First-principles data

Q: What does r2SCAN+rVV10 give for α-dibismuth triselenide?
A: The unit-cell volume (hexagonal axes, 15 atoms) is 436.4 Å³.

Task: estimate the DFT (r2SCAN) result for the Y-Sc-Ag compound Y3ScAg6 [No. 38].
Answer: unit cell volume 431.2 Å³ and number of formula units Z 2

Q: What does DFT (PBEsol) give for BaTaNO2 [No. 74]?
A: The unit cell volume (20 atoms) is 273.8 Å³.

Q: What does r2SCAN+U give for CuMg2NiO4 [I4/mcm]?
A: The unit cell volume (Z = 4) is 297.0 Å³.

Q: What does DFT (r2SCAN) give for TiTa3Al3 [P-6m2]?
A: The cell volume is 115.8 Å³ and the number of atoms in the cell is 7.

Task: estimate the DFT (r2SCAN) result for Ga3NP2 [Imm2].
Answer: unit cell volume (Z = 2) 202.9 Å³

Task: estimate the PET-OMAD-S (machine-learned potential) result for SnV2CGe2 [I-4m2] (remark: doubtful: it relaxed to a cell whose proportions differ from the given one's by over 8%).
Answer: conventional cell volume 208.8 Å³ and number of atoms in the cell 12

Task: estimate the DFT (r2SCAN) result for the Zr-Pb compound ZrPb [No. 63].
Answer: volume of the conventional unit cell 198.6 Å³, number of formula units Z 4 and volume per atom 24.83 Å³

Task: estimate the DFT (PBEsol) result for SiGe [P-6m2].
Answer: volume of the unit cell 84.95 Å³, number of formula units Z 2 and volume per atom 21.24 Å³

Q: What does DFT (r2SCAN) give for Np2Rh2In [P4/mbm]?
A: The volume of the conventional unit cell (10 atoms) is 212.5 Å³.

Q: What does MACE-MPA-0 (machine-learned potential) give for Mn2Rh3Si (manganese rhodium silicide) [No. 65]?
A: The unit-cell volume (Z = 4) is 330.8 Å³.

Task: estimate the DFT (r2SCAN) result for Al3N2P [No. 44].
Answer: cell volume 156.8 Å³, number of formula units Z 2 and volume per atom 13.06 Å³

Task: estimate the hybrid DFT (HSE06) result for the Co-Fe compound Co5Fe [No. 65].
Answer: volume of the unit cell (Z = 2) 139.5 Å³

Q: What does DFT (r2SCAN) give for the Hf-Zn compound Hf7Zn [No. 42]?
A: The unit cell volume (32 atoms) is 681.9 Å³ and the volume per atom is 21.31 Å³.

Q: What does vdW-DF-cx give for the Y-Au-Pt compound Y2AuPt3 [No. 99]?
A: The volume of the conventional unit cell is 115.1 Å³ and the number of atoms in the cell is 6.

Q: What does hybrid DFT (HSE06) give for MgAlInTe4 [Ama2]?
A: The unit cell volume is 958.8 Å³ and the number of formula units Z is 4.

Q: What does DFT (r2SCAN) give for Li6BeO4 (lithium beryllium oxide) [No. 137]?
A: The cell volume V (22 atoms) is 170.7 Å³.

Q: What does DFT (r2SCAN) give for the Ir-Ag-Zn compound Ir2AgZn3 [No. 65]?
A: The unit cell volume (Z = 2) is 168.4 Å³.

Task: estimate the GFN1-xTB (tight binding) result for ReMo3S8 (rhenium molybdenum sulfide) [No. 187] (remark: doubtful: it relaxed to a cell whose proportions differ from the given one's by over 8%).
Answer: cell volume V (12 atoms) 213.0 Å³

Task: estimate the DFT (r2SCAN) result for U11N9 (uranium nitride) [No. 12].
Answer: unit cell volume (Z = 2) 619.6 Å³

Q: What does DFT (PBEsol) give for ZnC4H4S4 [No. 5]?
A: The cell volume V (26 atoms) is 423.6 Å³.

Task: estimate the DFT (r2SCAN) result for the Cu-Au-Ga compound Cu7Au3Ga4 [No. 12].
Answer: unit cell volume 392.0 Å³, number of atoms in the cell 28 and volume per atom 14.00 Å³

Q: What does DFT (r2SCAN) give for inverse perovskite Ba3PbO [Pm-3m]?
A: The unit cell volume is 165.4 Å³ and the number of formula units Z is 1.

Task: estimate the DFT (r2SCAN) result for the Sr-Ga-Sn compound SrGa2Sn3 [No. 62].
Answer: volume of the unit cell 666.0 Å³, number of atoms in the cell 24 and volume per atom 27.75 Å³